Simulation summary

## Pm-3m Sc3InN(110) on I-42m Cu2HgGeS4(110)
r2SCAN+rVV10 results
shortest film–substrate distance: 2.40 Å
potential step due to the interface dipole: -2.62 eV

## Pm-3m TmTl(100) on Pnma SrSnO3(010)
r2SCAN+rVV10 results
shortest film–substrate distance: 2.06 Å
potential step due to the interface dipole: 0.12 eV